Calculated properties

At the r2SCAN+rVV10 level, tantalum carbosulfide (Ta2CS2) (space group P63mc, No. 186) shows a net spin moment of 0.00 μB/atom.
According to r2SCAN with HSE06 band edges, a lithium-on-strontium antisite (Li_{Sr}) in GeLi2S4Sr (space group I-42m, No. 121) has a N_unpaired (q = +1) of 0.00, a N_unpaired (q = 0) of 1 and a N_unpaired (q = -1) of 0.00.